DFT results

r2SCAN+rVV10 run on NiAs-type scandium monotelluride (P6_3/mmc) finished: ρ × λ (worst axis) = 26.2 ×10⁻¹⁶ Ω m²
DFT (r2SCAN) run on Li2PtH2 (Immm) finished: ρ × λ (worst axis) = 492 ×10⁻¹⁶ Ω m²